CaAuAs (P-6m2) by PBEsol -> cell volume V 66.62 Å³, number of formula units Z 1
Ti$_{3}$Fe$_{3}$C (No. 123) by r²SCAN -> cell volume V 87.36 Å³, number of formula units Z 1
TiW2Sb (P42/mmc) by BEEF-vdW -> cell volume V (Z = 2) 135.8 Å³
LaNiCd (No. 189) by r²SCAN -> cell volume V (Z = 3) 198.3 Å³